derived from diffusion Monte Carlo on cohesion (with LDA's fixed nodes) and from the RPA on formation and cohesion (on r2SCAN's orbitals) gives B24C3O2 in Cm a cohesive energy missed by the RPA of 0.42 eV atom⁻¹.

derived from diffusion Monte Carlo on cohesion (with LDA's fixed nodes) and from the RPA on formation and cohesion (on r2SCAN's orbitals) predicts that Mg2AsN3 in Cmc21 has a cohesive energy missed by the RPA of 0.15 eV atom⁻¹.

derived from diffusion Monte Carlo on cohesion (with LDA's fixed nodes) and from the RPA on formation and cohesion (on r2SCAN's orbitals) predicts that SrMg2P2 in P-3m1 has a cohesive energy missed by the RPA of 0.08 eV atom⁻¹.